MnAu2 (Immm), using the MnPt2 cell parameters by MACE-MPA-0 (machine-learned potential) => frequency of the lowest Γ-point optical mode (negative values denote imaginary frequencies) 97.97 1/cm